When electrons as charge carriers in Ca2GeS3 (Immm, orthorhombic) is calculated with r2SCAN + spin-orbit coupling, the highest power factor normalised by the relaxation time at 300 K is 25 ×10¹⁰ W/(m K² s), the highest power factor normalised by the relaxation time at 600 K is 60 ×10¹⁰ W/(m K² s) and the highest power factor normalised by the relaxation time at 900 K is 100 ×10¹⁰ W/(m K² s).
We ran r2SCAN with HSE06 band edges on an oxygen self-interstitial in orthorhombic Cs2SO4 (at the chemical potential limit most favorable to the defect) and found that its formation energy at the VBM for charge state +2 is 2.02 eV, its formation energy at the VBM for charge state +1 is 1.92 eV, its formation energy at the VBM for charge state 0 is 3.07 eV, its formation energy at the VBM for charge state -1 is 6.30 eV and its formation energy at the VBM for charge state -2 is 12.56 eV.
We ran r2SCAN+rVV10 on ZnTe (P-3m1, trigonal) and found that its electric field gradient (EFG) Vzz at zinc nuclei is 1.28 ×10²¹ V/m², its asymmetry parameter of the electric field gradient at Zn is 0.00, its Zn quadrupolar coupling constant CQ (absolute value) is 3.76 MHz, its highest NQR transition frequency for Zn is 1.13 MHz, its electric field gradient (EFG) Vzz at tellurium nuclei is 1.04 ×10²¹ V/m² and its asymmetry parameter of the electric field gradient at Te is 0.00.
When CoGd7I12 (P1, triclinic) is calculated with r2SCAN+rVV10, the avg. Bader vol. (Gd) is 19.9 Å^3, the avg. Bader vol. (Co) is 30.2 Å^3 and the avg. Bader vol. (I) is 46.6 Å^3.
We ran DFT (r2SCAN) on BiYO4 (I4_1/a, tetragonal) and found that its effective mass of holes in the a–b plane is 5.7 mₑ and its hole effective mass along the c axis is 2.8 mₑ.
When F on Te's site in Mg3TeSe2 (Cc) is calculated with r2SCAN+rVV10 with HSE06 band edges, the zero-phonon line for hole capture in charge state 0 is 2.44 eV, the reorganization energy for hole capture by the q = 0 defect is 1.20 eV, the average phonon energy for hole capture in charge state 0 is 24 meV, the lower bound on the electron–phonon coupling strength (Huang–Rhys S) for hole capture at defect charge 0 is 49.9, the ΔEb (classical, nonradiative hole capture, q = 0) is 0.32 eV and the emission maximum assuming radiative hole capture by a center of charge 0 is 1.24 eV.
We ran DFT (r2SCAN) on Y2FeZnC (P4/mmm) and found that its Fe–C nearest-neighbor distance is 1.86 Å, its Y–C nearest-neighbor distance is 2.48 Å and its Y–Zn nearest-neighbor distance is 3.10 Å.
When Be4BO4N (Cmc2_1, orthorhombic) is calculated with DFT (r2SCAN), the K0 is 254 GPa.
When zircon (ZrSiO4) is calculated with DFT (r2SCAN), the avg. Bader charge (Zr) is 2.77 e, the avg. Bader charge (Si) is 3.32 e and the avg. Bader charge (O) is -1.52 e.
We ran DFT (r2SCAN) on In3PtRhTi3 (P-6, hexagonal) and found that its avg. Bader charge (Ti) is 1.35 e, its avg. Bader charge (Rh) is -1.56 e, its avg. Bader charge (Pt) is -1.67 e and its avg. Bader charge (In) is -0.28 e.
When Bi2BaO5 (Cmcm, orthorhombic) is calculated with DFT (r2SCAN), the Bi–O nearest-neighbor distance is 2.15 Å and the Ba–O nearest-neighbor distance is 2.71 Å.
When AlPdGd (Pnma, orthorhombic) is calculated with DFT (r2SCAN), the Gd 5d projected DOS at the Fermi level (states/eV per Gd atom) is 0.58, the Gd 4f projected DOS at the Fermi level (states/eV per Gd atom) is 0.037, the Pd 4d projected DOS at the Fermi level (states/eV per Pd atom) is 0.12 and the Al 3p projected DOS at the Fermi level (states/eV per Al atom) is 0.44.